Calculated properties

hexagonal yttrium niobium boride Y2NbB6 [P6/mmm, No. 191]; r2SCAN; E above hull 19 meV/atom; cohesive energy per atom 6.48 eV/atom; D(E_F) 0.21 per eV per atom; Sommerfeld constant without mass enhancement 4.41 mJ/(mol K²); crystal density 5.64 g/cc
Y3Mg7Ir4 [C2/m]; r2SCAN; E above hull 75 meV/atom; cohesive energy per atom 4.26 eV/atom; D(E_F) 0.42 per eV per atom; Sommerfeld constant without mass enhancement 13.9 mJ/(mol K²); crystal density 7.05 g/cc; formation energy with SOC -0.469 eV/atom